Simulation summary

According to r2SCAN with spin-orbit coupling, rhombohedral BiScO₃ (R3c) has a r2SCAN overall share of conduction-band-edge spins along a single axis of 92 % and a valley splitting energy at the top of the valence band with the r2SCAN meta-GGA of 8 meV.